Calculated properties

* Y₃Pd₄Al₇ (space group C2/m), no spin: r2SCAN+rVV10 volume 18.2 Å^3/atom
* Gd₇CoI₁₂ (space group P1): r2SCAN+rVV10 local magnetic moment on Co -0.96 μ_B
* CoRh₄Pt₅ (space group Pmmm): r2SCAN + spin-orbit coupling magnetocrystalline anisotropy coefficient 2.05 MJ/m³, MCA energy 1.8 meV per magnetic atom
* Pt₄Pd (space group R3̄m): DFT (PBEsol) lowest optical phonon frequency at Γ (imaginary shown as negative) 41.68 cm⁻¹
* CrB₄ (space group Immm), -0.8% uniaxial strain along [100]: DFT (PBEsol) lowest optical phonon frequency at Γ (imaginary shown as negative) 403.7 cm⁻¹
* Hf3ZrO8 (space group P-1), at 300 K: r2SCAN meta-GGA cubic-to-harmonic force ratio in percent at classical thermal displacements 12, four-phonon scattering as a percentage of all scattering of heat-carrying phonons 3, 100 × κC/(κP + κC) 6
* Na₂Mg₂P₃O₉N (space group P2₁3): r2SCAN meta-GGA one-dimensional rms displacement of Na atoms at 0 K 0.072 angstrom, one-dimensional rms displacement of Mg atoms at 0 K 0.050 angstrom, one-dimensional rms displacement of P atoms at 0 K 0.040 angstrom, one-dimensional rms displacement of O atoms at 0 K 0.058 angstrom, one-dimensional rms displacement of N atoms at 0 K 0.049 angstrom
* Co₂Ag₃Al₃ (space group P4/mmm), at 2.5 GPa: r2SCAN+rVV10 (remark: doubtful) mL (most magnetic element) 0.037 μ_B
* FePd₄Cu₄ (space group I4/mmm): r2SCAN meta-GGA Re(ε) at 633 nm -12, absorptive part ε2 of the complex permittivity for 633 nm light 23
* CeNiB₄ (space group I4/mmm): r2SCAN meta-GGA imaginary dielectric function ε2 (interband only) at 3 eV 11, imaginary dielectric function ε2 (interband only) at 5 eV 7.4
* Tl₂NiAsF₆ (space group P1̄): r2SCAN+U m*h (21° off [101]) 1.6 m0, effective mass of holes at 18° to the b-axis 3.7 m0, hole eff. mass (24° from bc-plane normal) 11 m0
* Ba2InF8 (space group P-1): r2SCAN meta-GGA net magnetization 0.09 μB/atom
* Ni₇PtSn₈ (space group P3̄m1), -0.75% uniaxial strain along [1-100]: r2SCAN+SOC theoretical E_gap 0.00 eV
* Ag₂ZnSnCl₆ (space group R3), tin-119 Mössbauer spectra: r2SCAN meta-GGA δIS (Sn, rel. to CaSnO₃ or SnO₂) 4.34 mm/s, ΔEQ(Sn) -0.06 mm/s, EFG Vzz (Sn) 0.68 ×10²¹ V/m², ηQ(Sn) 0.00
* Y₆AgAl (space group I4/mmm): r2SCAN meta-GGA G-modulus 30.7 GPa, tensile modulus 76.6 GPa, lateral contraction ratio ν 0.25, mass per unit volume 4.84 g/cm3, bulk modulus (K) 50.8 GPa, universal anisotropy 0.88
* Rb₃Tl₃CrCl₈ (space group C2/m): r2SCAN + spin-orbit coupling Cr orbital magnetic moment (spin quantization axis along [101]) -0.035 μ_B
* Mg₂SnS₄ (space group P4₁22): r2SCAN meta-GGA ΔHf -1.16 eV atom⁻¹
* TaMnNi₂ (space group P4/mmm): r2SCAN meta-GGA average atomic basin volume of tantalum from Bader analysis 13.3 Å³, average atomic basin volume of manganese from Bader analysis 11.3 Å³, average atomic basin volume of nickel from Bader analysis 12.7 Å³
* Sc4PdAl (space group F-43m): r2SCAN meta-GGA volume 21.2 Å^3/atom
* MnInBr₂F (space group P4/mmm): r2SCAN+U+rVV10 energy above the convex hull 41 meV atom⁻¹, mass per unit volume 4.83 g/cm3
* Tl₃InV₂F₉ (space group C2/m): HSE06 hybrid DFT size of the largest magnetic moment inside any vanadium atomic sphere 1.86 μ_B
* Cs₈H₅F₃ (space group R3̄m): r2SCAN+rVV10 distance between the nearest cesium and fluorine atoms 3.00 angstrom, distance between the nearest cesium and hydrogen atoms 3.07 angstrom
* NaBaSeF (space group P4/nmm): r2SCAN+rVV10 energy above the convex hull 35 meV atom⁻¹, atomization energy per atom 4.39 eV atom⁻¹, mass per unit volume 4.50 g/cm3
* MgFe₆As₄ (space group P6̄m2): PBEsol+DMFT theoretical E_gap 0.00 eV